DFT results

CaSn₂As₂ (space group R-3m) by rev-vdW-DF2 -> density 5.36 g/cm³, energy above competing phases -59 meV/atom, states at Fermi level 0.07 per eV per atom
ZrVC₂ (space group P4/mmm) by PBEsol -> density 6.374 g/cm³, mean distance to the nearest neighbour 2.189 Å, lattice constant a 3.145 Å, lattice constant c 4.378 Å, mean distance from the Zr site to its 6 nearest neighbours 2.212 Å
TbB₂C₂ (space group P4/mbm) by PBE -> density 6.58 g/cm³, energy above competing phases -30 meV/atom, states at Fermi level 0.18 per eV per atom
SrLaCoO₄ (space group P-1) by r2SCAN+U -> density 6.34 g/cm³, energy above competing phases -21 meV/atom
RaO (space group P6₃/mmc) by r2SCAN -> density 8.84 g/cm³, cohesive energy 4.66 eV/atom
KLaTe₂ (space group P6₃/mmc) by PBE -> density 4.52 g/cm³, energy above competing phases 7 meV/atom, cohesive energy 3.98 eV/atom
YNi2Br6 (space group P-31m) by r2SCAN+rVV10 -> density 4.82 g/cm³, energy above competing phases 120 meV/atom, cohesive energy 3.74 eV/atom, states at Fermi level 0.95 per eV per atom
baddeleyite-type NbON (space group P21/c) by r2SCAN -> density 6.35 g/cm³, energy above competing phases -68 meV/atom
NaZnAs (space group P4/nmm) by r2SCAN -> density 4.48 g/cm³, energy above competing phases -94 meV/atom, cohesive energy 2.35 eV/atom
RbMgI₃ (space group Pnma) by r2SCAN+rVV10 -> density 4.40 g/cm³, energy above competing phases -12 meV/atom, cohesive energy 2.83 eV/atom
KCrOF₂ (space group P4/mmm) by PBE -> density 3.65 g/cm³, energy above competing phases 226 meV/atom, cohesive energy 4.40 eV/atom, states at Fermi level 0.28 per eV per atom
SrFe₂As₂ (space group I4/mmm) by r2SCAN -> density 5.80 g/cm³, energy above competing phases -72 meV/atom, cohesive energy 4.02 eV/atom, states at Fermi level 0.08 per eV per atom; vs experimental value: density = 6.098 g/cm³ (ThCr2Si2 type, single crystal, 250 K, single-crystal x-ray diffraction)
Cs₃AgP₄O₁₂ (space group P1) by r2SCAN -> density 3.78 g/cm³, energy above competing phases 13 meV/atom, cohesive energy 4.88 eV/atom
CrFeCoB4 (space group Imm2) by PBE -> density 6.48 g/cm³, cohesive energy 5.99 eV/atom, states at Fermi level 0.35 per eV per atom
CaZn(SCN)₄ (space group P-1) by r2SCAN -> density 2.04 g/cm³, energy above competing phases 275 meV/atom, cohesive energy 4.86 eV/atom
ErAuSb (space group F-43m) by r2SCAN+rVV10 -> density 10.77 g/cm³, energy above competing phases 201 meV/atom, states at Fermi level 0.64 per eV per atom